{"compound": "TaOsSb", "space_group": "No. 216", "system": "element: Sb", "method": "PBEsol, harmonic", "ω_upper/ω_lower for the first phonon band gap (PBEsol, 1 if none)": 1, "ZPE (PBEsol) [meV/atom]": 29.3, "PBEsol vibrational entropy S_vib at 298 K [J/(mol K)]": 101.7, "phonon band centre of the Sb sublattice (DFT-PBEsol) [cm-1]": 169, "mean force constant of Sb (PBEsol) [N/m]": 222, "DFT-PBEsol per-axis ⟨u²⟩^(1/2) of Sb at T = 0 K [Å]": 0.0305}
{"compound": "YbNiGeF", "space_group": "No. 129", "method": "PBEsol, harmonic", "ω_upper/ω_lower for the first phonon band gap (PBEsol, 1 if none)": 1, "ZPE (PBEsol) [meV/atom]": 32.5, "PBEsol vibrational entropy S_vib at 298 K [J/(mol K)]": 134.8}
{"compound": "LiBeN", "space_group": "No. 160", "method": "PBEsol, harmonic", "ω_upper/ω_lower for the first phonon band gap (PBEsol, 1 if none)": 1.05, "ZPE (PBEsol) [meV/atom]": 103.3, "PBEsol vibrational entropy S_vib at 298 K [J/(mol K)]": 27.9}
{"compound": "NbOsSb", "space_group": "No. 216", "system": "element: Sb", "method": "PBEsol, harmonic", "ω_upper/ω_lower for the first phonon band gap (PBEsol, 1 if none)": 1, "ZPE (PBEsol) [meV/atom]": 31.8, "PBEsol vibrational entropy S_vib at 298 K [J/(mol K)]": 96.3, "phonon band centre of the Sb sublattice (DFT-PBEsol) [cm-1]": 166, "mean force constant of Sb (PBEsol) [N/m]": 216, "DFT-PBEsol per-axis ⟨u²⟩^(1/2) of Sb at T = 0 K [Å]": 0.031}
{"compound": "Zr₂Ti₂SbAs", "space_group": "No. 107", "method": "PBEsol, harmonic", "ω_upper/ω_lower for the first phonon band gap (PBEsol, 1 if none)": 1, "ZPE (PBEsol) [meV/atom]": 35.2, "PBEsol vibrational entropy S_vib at 298 K [J/(mol K)]": 179.4}
{"compound": "GaAlB", "space_group": "No. 164", "method": "PBEsol, harmonic", "ω_upper/ω_lower for the first phonon band gap (PBEsol, 1 if none)": 1, "ZPE (PBEsol) [meV/atom]": 57.0, "PBEsol vibrational entropy S_vib at 298 K [J/(mol K)]": 78.6, "vibrational heat capacity at 298 K from PBEsol harmonic phonon calculations [J/(mol K)]": 60.6}
{"compound": "Rb₂ZrPdAs₂", "space_group": "No. 137", "method": "PBEsol, harmonic", "ω_upper/ω_lower for the first phonon band gap (PBEsol, 1 if none)": 1.11, "ZPE (PBEsol) [meV/atom]": 22.6, "PBEsol vibrational entropy S_vib at 298 K [J/(mol K)]": 251.4, "vibrational heat capacity at 298 K from PBEsol harmonic phonon calculations [J/(mol K)]": 144.6}
{"compound": "Sr₂N (strontium subnitride)", "space_group": "No. 164", "method": "PBEsol, harmonic", "ω_upper/ω_lower for the first phonon band gap (PBEsol, 1 if none)": 1.25, "ZPE (PBEsol) [meV/atom]": 33.0, "PBEsol vibrational entropy S_vib at 298 K [J/(mol K)]": 101.4, "vibrational heat capacity at 298 K from PBEsol harmonic phonon calculations [J/(mol K)]": 69.3}